Simulation summary

Within r²SCAN shifted to the HSE06 gap, monoclinic Sr4GeN4 [C2/c] is found to have a refractive index at 589 nm in a direction 27° from the a axis of 2.49, an index of refraction along b at a wavelength of 589 nm of 2.53 and a refractive index n for 589 nm light polarised at 12° to the c axis of 2.64.
Within r²SCAN+U shifted to the HSE06 gap, monoclinic CrP2O6 [C2/c] is found to have a refractive index n for 589 nm light polarised at 7° to the c axis of 1.54, an index of refraction along b at a wavelength of 589 nm of 1.56 and a refractive index at 589 nm nearly parallel to a* of 1.59.
FrYTe2 [R-3m] was studied in r²SCAN shifted to the HSE06 gap + spin-orbit coupling, where its n_o(589 nm) equals 2.89 and its refractive index at 589 nm for light polarized along c equals 2.77.
Within r²SCAN+rVV10 shifted to the HSE06 gap, monoclinic AgNpBr6 [C2/m] is found to have a refractive index n for 589 nm light polarised at 54° to the c axis of 1.66, a refractive index at 589 nm in a direction 31° from the a axis of 2.19 and an index of refraction along b at a wavelength of 589 nm of 2.21.
Within r²SCAN+rVV10 shifted to the HSE06 gap, monoclinic C10H13N3O3 [P2_1] is found to have a refractive index at 589 nm in a direction 42° from the a axis of 1.75, an index of refraction along b at a wavelength of 589 nm of 1.95 and a refractive index n for 589 nm light polarised at 36° to the c axis of 2.88.
Within r²SCAN shifted to the HSE06 gap, Tb2Ge2O7 [P41212] is found to have a n_o(589 nm) of 1.85 and a refractive index at 589 nm for light polarized along c of 1.83.
orthorhombic RbTl2F3 [Pmc2_1] was studied in r²SCAN+rVV10 shifted to the HSE06 gap, where its refractive index along the a axis at 589 nm equals 2.13, its index of refraction along b at a wavelength of 589 nm equals 2.04 and its refractive index at 589 nm for light polarized along c equals 2.03.
monoclinic PdSiTe3 [C2/m] was studied in r²SCAN+rVV10 shifted to the HSE06 gap, where its refractive index at 589 nm in a direction 17° from the a axis equals 3.54, its refractive index n for 589 nm light polarised at 31° to the c axis equals 4.62 and its index of refraction along b at a wavelength of 589 nm equals 5.86.
trigonal NaPdIO6 [P-31c] was studied in r²SCAN shifted to the HSE06 gap, where its n_o(589 nm) equals 2.39 and its refractive index at 589 nm for light polarized along c equals 2.00.
Na3CeNp2Te6 [C2/m] was studied in r²SCAN+rVV10 shifted to the HSE06 gap, where its RI (λ = 589 nm, ⊥ ab plane) equals 2.73, its index of refraction along b at a wavelength of 589 nm equals 3.04 and its refractive index along the a axis at 589 nm equals 3.68.
monoclinic Sc2NiPtSb2 [Pm] was studied in r²SCAN shifted to the HSE06 gap, where its index of refraction along b at a wavelength of 589 nm equals 4.76, its refractive index at 589 nm for light polarized along c equals 4.76 and its refractive index along a* (λ = 589 nm) equals 4.87.
Within r²SCAN shifted to the HSE06 gap, rhombohedral barium titanate [R3m] is found to have a n_o(589 nm) of 2.31 and a refractive index at 589 nm for light polarized along c of 2.22. When BaTiO3 (P4mm) is measured, the refractive index is 2.4 (single crystal, at 633 nm, in the basal plane). When BaTiO3 (tetragonal, P4mm) is measured, the refractive index is 2.365 (at 633 nm, along c).